When InNiSb (space group F-43m) is calculated with r2SCAN, the elastic constant C44 is 32.92 GPa, the Poisson's ratio (Hill average) is 0.325, the longitudinal speed of sound in a polycrystal is 4.203 km/s, the transverse speed of sound in a polycrystal is 2.141 km/s and the elastic Debye temperature is 262.7 K.